DFT results

We ran rSCAN on RhIn2 [P4/mmm] and found that its mean density of states in a window of roughly ±0.4 eV centred on EF is 0.468 states/eV per atom. We ran r2SCAN on a Rh substitutional on Co (Rh_Co) in Sc-Co-Ga compound Sc2CoGa [P4/mmm, tetragonal] (1 in 8) and found that its mean density of states in a window of roughly ±0.4 eV centred on EF is 0.435 states/eV per atom, its spin polarization around the Fermi energy is 22.75 %, its net magnetic moment of the simulation cell (spin only) is 6.213 Bohr magnetons and its largest atomic spin magnetic moment is 1.500 Bohr magnetons. We ran r2SCAN+D4 on Sb4TeSe2 [R-3m, rhombohedral] (remark: without spin-orbit coupling) and found that its theoretical bandgap energy is 0.00 eV. We ran r2SCAN on Mo5AlMg3NaO20 [P-1, triclinic] and found that its effective electron mass along a direction 12° from [010] is 13 m_e. When Y8PtGa2 [C2/m] is calculated with r2SCAN, the 4p orbital population per Ga atom (occupied states) is 2.6 and the occupied Ga 4p band center relative to the Fermi level is -1.72 eV. When YMO (YMnO3) [P2_1/m, monoclinic] is calculated with r2SCAN+U, the electron DOS effective mass is 6.1 m_e, the conduction-band effective DOS at 300 K is 3.8e+20 cm⁻³, the gap to the next-higher conduction band in the same spin channel is 1.69 eV, the mh* is 7.1 m_e, the density-of-states mass md* for holes is 12 m_e and the NV (300 K) is 1e+21 cm⁻³. When an O vacancy defect (Vac_O) in double perovskite strontium yttrium tantalate (site 4e at 0.18 0.02 0.27) is calculated with r2SCAN with HSE06 band edges (remark: further charges may be stable), the no-phonon line energy for hole trapping by the defect in charge state +1 is 3.50 eV, the structural relaxation energy after a defect of charge +1 captures a hole is 1.13 eV, the average phonon energy for hole capture in charge state +1 is 51 meV, the lower limit on the Huang–Rhys factor for hole capture by a center of charge +1 is 22.3, the classical barrier ΔEb for non-radiative hole capture in the +1 charge state is 1.25 eV and the peak photon energy emitted if hole capture by the +1 charge state is radiative is 2.38 eV. When a pair made of a Mg substitutional on Al and a C substitutional on Al (Mg_Al–C_Al) in corundum (aluminium oxide) is calculated with r2SCAN (remark: C_Al–Mg_Al(-5) has rearranged away from the named sites; the host may rearrange around C_Al–Mg_Al(-5); some electrons of C_Al–Mg_Al(-5) may be the host's own; C_Al–Mg_Al(-5) may not be converged; C_Al–Mg_Al(-6) can rearrange into a lower defect; C_Al–Mg_Al(-6) has rearranged away from the named sites; the host may rearrange around C_Al–Mg_Al(-6); some electrons of C_Al–Mg_Al(-6) may be the host's own; C_Al–Mg_Al(-6) may not be converged), the trap level Et − Ev (6-/5-) is 7.20 eV. We ran PBEsol on Sn2La4Ca2CN [I4/mmm, tetragonal] and found that its volume per atom is 25.6 Å³ per atom. We ran r2SCAN+SOC on Be2GeCl6 [C2/c, monoclinic] and found that its valence-band spin splitting is 0.00 meV, its coefficient α of the SOC-induced valence-band spin splitting is 0.00 eV Å, its energy separation of the spin-split conduction bands is 0.00 meV and its spin-splitting coefficient α for conduction electrons is 0.00 eV Å. When valence-band holes in CsNaTe (cesium sodium telluride) [P4/nmm, tetragonal] is calculated with r2SCAN+SOC, the S at carrier concentration 1e+18 cm⁻³ and T = 900 K is 689 μV K⁻¹, the S at carrier concentration 1e+19 cm⁻³ and T = 900 K is 491 μV K⁻¹, the S at carrier concentration 1e+20 cm⁻³ and T = 900 K is 300 μV K⁻¹ and the S at carrier concentration 1e+21 cm⁻³ and T = 900 K is 150 μV K⁻¹. We ran HSE06+SOC on valence-band holes in alpha-Ce(SO4)2·4H2O (remark: The holes are so heavy that they may hop rather than move in bands, which the calculation assumes) and found that its S at carrier concentration 1e+18 cm⁻³ and T = 300 K is 768 μV K⁻¹, its S at carrier concentration 1e+19 cm⁻³ and T = 300 K is 570 μV K⁻¹, its S at carrier concentration 1e+20 cm⁻³ and T = 300 K is 371 μV K⁻¹ and its S at carrier concentration 1e+21 cm⁻³ and T = 300 K is 172 μV K⁻¹.